Simulation summary

Task: estimate the HSE06 result for Mg2InN in Cmcm.
Answer: theoretical band gap E_g 0.0 eV

Task: estimate the HSE06 result for K3NpO2F5 in I4_1/amd.
Answer: theoretical band gap E_g 4.0 eV

Q: What does PBEsol give for Pb2SnSeTe2 in Cm?
A: The theoretical band gap E_g is 0.2 eV.

Q: What does HSE06+D3(BJ) give for WVS3Se in P3m1 ((0001) in-plane biaxial strain of +1.5%)?
A: The theoretical band gap E_g is 0.0 eV.